DFT results

- Fm-3m TiN(100) on Fm-3m MnO(100): r2SCAN+rVV10 (remark: this method failed a lab check: work of separation) ideal work of separation (W_sep) 2.63 J m-2
- α-tungsten carbide, hole transport: r2SCAN+SOC (remark: The undoped crystal's own electrons and holes change the coefficient by 10 μV/K or more up to 10²¹ per cm³ at 300 K, up to 10²¹ at 600 K and up to 10²¹ at 900 K, and the second set's often at heavier doping and lower temperature too. Those values hang on the overlap, and on giving electrons and holes the same relaxation time. r2SCAN can close a real gap. HSE06 gives these bands no gap) Seebeck coefficient (1e+18 cm⁻³ doping, 600 K) 22 μV K⁻¹, Seebeck coefficient (1e+19 cm⁻³ doping, 600 K) 22 μV K⁻¹, Seebeck coefficient (1e+20 cm⁻³ doping, 600 K) 22 μV K⁻¹, Seebeck coefficient (1e+21 cm⁻³ doping, 600 K) 24 μV K⁻¹
- Na2Sr2NpO6 (space group C2/m): r2SCAN+U electric field gradient Vzz at Na -1.67 ×10²¹ V/m², electric field gradient asymmetry η at the sodium nucleus 0.35, modulus of the sodium nuclear quadrupole coupling e²Qq/h 4.19 MHz, max. NQR freq. (Na) 2.14 MHz, electric field gradient Vzz at Sr 7.54 ×10²¹ V/m², electric field gradient asymmetry η at the strontium nucleus 0.26
- orthorhombic platinum silicide, dilute solid solution of cobalt: r2SCAN (remark: it replaces Pt; with a chemical potential of -1.38 eV for the replaced atom) enthalpy of dissolution of the solute from its elemental form -0.99 eV
- Sc2FeRh5B2 (space group P4/mbm), (110) surface, ending in 2 Fe over ScRh2 and, on the other side, ending in ScRh2 over B: r2SCAN γ_avg 2.37 J m-2, mean direction-averaged surface stress (tensile positive) 2.3 N/m
- triclinic silver dimolybdate: r2SCAN+rVV10 net magnetic moment μ 0.00 μB/atom
- C8H14ClGaN6S2 (space group P-1), vacant Cl site: r2SCAN+rVV10 with HSE06 band edges N_unpaired (q = +1) 0.00, N_unpaired (q = 0) 1
- MgTiRuIr (space group F-43m): r2SCAN real part of the dielectric constant at a wavelength of 633 nm 7.0, optical dielectric constant (imaginary part, 633 nm) 21